orthorhombic Cd$_{2}$GeP$_{4}$ [Pnma, no. 62], C-on-P substitution (C$_\text{P}$), 8d site (0.04, 0.52, 0.67) by r²SCAN with HSE06 band edges -> transition level above valence band (0/-1) 0.04 eV, transition level below conduction band (0/-1) 1.22 eV